| crystal | space group | theory | result |
|---|---|---|---|
| tetragonal AgMn2InTe4 | I-42m | r2SCAN+rVV10 | mean Bader charge (Ag) 0.15 e; mean Bader charge (Mn) 0.96 e; mean Bader charge (In) 0.85 e; mean Bader charge (Te) -0.73 e |
| C8H24F6N7NiP | P-1 | r2SCAN+rVV10 | mean Bader charge (Ni) 1.21 e; mean Bader charge (C) 0.31 e; mean Bader charge (P) 3.99 e; mean Bader charge (N) -0.73 e; mean Bader charge (H) 0.10 e; mean Bader charge (F) -0.83 e |
| NaPuGe2Br8 | P-1 | r2SCAN+U | mean Bader charge (Na) 0.88 e; mean Bader charge (Pu) 1.95 e; mean Bader charge (Ge) 1.04 e; mean Bader charge (Br) -0.61 e |
| monoclinic Mg17MnAl11 | Cm | DFT (r2SCAN) | mean Bader charge (Mg) 1.37 e; mean Bader charge (Mn) -2.47 e; mean Bader charge (Al) -1.89 e |